Calculated properties

According to r2SCAN, BaNiSn2 (space group Cmcm) has a ΔH_f of -0.52 eV/atom.
At the r2SCAN+rVV10 level, AsBrCd3I2 (space group Pm) shows a ΔH_f of -0.56 eV/atom.
At the r2SCAN level, Ca2Cu3Si (space group R-3m) shows a ΔH_f of -0.21 eV/atom.
According to r2SCAN, K5LiCa3Ge6As12 (space group P-62m) has a ΔH_f of -0.43 eV/atom.
According to SevenNet-l3i5 (machine-learned potential), NiTa (space group P4/nmm) has a ΔH_f of -0.23 eV/atom.
At the r2SCAN level, Al2Au3Sr (space group Pnma) shows a ΔH_f of -0.70 eV/atom.
According to r2SCAN, delafossite CuNdO2 has a ΔH_f of -2.44 eV/atom.
At the r2SCAN level, AlPd4Zn (space group Pnma) shows a ΔH_f of -0.62 eV/atom.
According to r2SCAN, NbNiRh (space group Amm2) has a ΔH_f of -0.35 eV/atom.
According to r2SCAN, Al4Cs6O10 (space group Imm2) has a ΔH_f of -2.37 eV/atom.
According to r2SCAN+U, CH3CeO7S (space group P4_3) has a ΔH_f of -1.86 eV/atom.
According to PBE, Ba4Cl2Ge3S9 (space group P6_3) has a ΔH_f of -1.40 eV/atom.